We ran r2SCAN+U on Gd3FeO6 in No. 36 (remark: without scattering by spins) and found that its lattice thermal conductivity along a at 300 K by the Boltzmann equation in r2SCAN+U is 4.36 W/(m K), its lattice thermal conductivity along b at 300 K by the Boltzmann equation in r2SCAN+U is 3.74 W/(m K), its lattice thermal conductivity along c at 300 K by the Boltzmann equation in r2SCAN+U is 6.03 W/(m K), its lattice thermal conductivity in its best direction at 300 K by the Boltzmann equation in r2SCAN+U is 6.03 W/(m K) and its mean lattice thermal conductivity with one isotope of each element at 300 K by the Boltzmann equation in r2SCAN+U is 4.73 W/(m K).
When SnVO4 in No. 65 is calculated with r2SCAN+U (remark: without scattering by spins), the lattice thermal conductivity along a at 300 K by the Boltzmann equation in r2SCAN+U is 22.47 W/(m K), the lattice thermal conductivity along b at 300 K by the Boltzmann equation in r2SCAN+U is 16.48 W/(m K), the lattice thermal conductivity along c at 300 K by the Boltzmann equation in r2SCAN+U is 28.31 W/(m K), the lattice thermal conductivity in its best direction at 300 K by the Boltzmann equation in r2SCAN+U is 28.31 W/(m K) and the mean lattice thermal conductivity with one isotope of each element at 300 K by the Boltzmann equation in r2SCAN+U is 22.83 W/(m K).